## Tl4ScCl7 (C2/m)
r2SCAN+rVV10 results
effective mass of holes in the b direction: 1.2 m_e
hole effective mass at 23° from [101]: 1.3 m_e
effective hole mass along a direction tilted 28° from the c axis: 5.3 m_e

## monoclinic Cs2Sn2Se2S (C2/m)
r2SCAN+rVV10 results
mh at 2° to [100]: 0.30 m_e
effective mass of holes in the b direction: 0.39 m_e
effective hole mass along a direction tilted 2° from the normal to the a–b plane: 1.1 m_e

## monoclinic Hg2ZnTe3 (Cc)
r2SCAN+rVV10 results
m* of holes at 4° from the normal to (100): 0.39 m_e
effective mass of holes in the plane normal to that direction: 0.58 m_e